DFT results

Calculations on Sc₆Zr₂O (C2/m) with r2SCAN meta-GGA yield a net magnetic moment of 0.0 μB/atom.

Calculations on Mn₂PdAu₃ (Cmmm) with r2SCAN meta-GGA yield a net magnetic moment of 0.0 μB/atom.

Calculations on Fe₅Si (P-3m1) with r2SCAN meta-GGA yield a net magnetic moment of 2.1 μB/atom.

With r²SCAN+rVV10, we obtain for Rb₃K₃Se₂S₄ (P-62m) a net magnetic moment of 0.0 μB/atom.

With r2SCAN meta-GGA, we obtain for Ti₂MnFeRuCu (P4/nmm) (remark: the magnetic order is undecided) a net magnetic moment of 0.0 μB/atom.

Calculations on V₃Ni₂Ir₃ (Immm) with r2SCAN meta-GGA yield a net magnetic moment of 0.0 μB/atom.

Calculations on La2Ni2Se5 (Pnma) with r²SCAN+rVV10 yield a net magnetic moment of 0.0 μB/atom.

Calculations on MnGaAl₃ (Imma) with r2SCAN meta-GGA yield a net magnetic moment of 0.0 μB/atom.

With r²SCAN+rVV10, we obtain for CaPu₂Cl₈ (C2/m) a net magnetic moment of 0.0 μB/atom.

Calculations on PbAuInO₅ (P42₁2) with r²SCAN+rVV10 yield a net magnetic moment of 0.0 μB/atom.

Calculations on Pt₄Ni (I4/m) with GGA-PBEsol yield a net magnetic moment of 0.2 μB/atom.

With r2SCAN meta-GGA, we obtain for monoclinic copper niobate a net magnetic moment of 0.0 μB/atom.